Simulation summary

Q: What does r2SCAN meta-GGA give for TiVSiGe [Pmm2] (remark: doubtful: it relaxed to a cell whose proportions differ from the given one's by over 8%)?
A: The volume of the conventional unit cell is 115.5 Å³ and the number of atoms in the cell is 8.